{"formula": "InP with Mg impurities at 10^16.3 cm⁻³, grown at 750 °C under conditions corresponding to 1 on a scale from anion-poor (0) to anion-rich (1)", "xc": "HSE (33% exact exchange) defect energies in mass action", "log10 of the holes per cm³": 16.29, "log10 of the compensating charge per cm³": 13.72, "supersaturation [eV]": -0.0352}